Compound	Space group	Method	DOS at the Fermi level [per eV per atom]
tetragonal SrGeN	P4/nmm	r2SCAN	0.20
tetragonal Ir5TiMg2B2	P4/mbm	r2SCAN	0.21
rhombohedral Mg2GeBi	R3m	r²SCAN+rVV10	0.26
tetragonal SnIrSr5N2	P4/mmm	r²SCAN+rVV10	0.15
Ca2Al3Sn	R-3m	r2SCAN	0.39
orthorhombic SnIn2Ir2RuY3	Amm2	r2SCAN	0.67
Sr2PtSb2	C2/m	r²SCAN+rVV10	0.52
Sc3Ir2Cu	P4/mmm	r2SCAN	0.40
orthorhombic Ni4Zr3Si4	Immm	r2SCAN	0.20
monoclinic GaCuY	C2/m	r2SCAN	0.46
monoclinic TaZrS4	P2/m	r²SCAN+rVV10	0.36
hexagonal Sn3PdLa3Ge2	P-62m	r2SCAN	0.48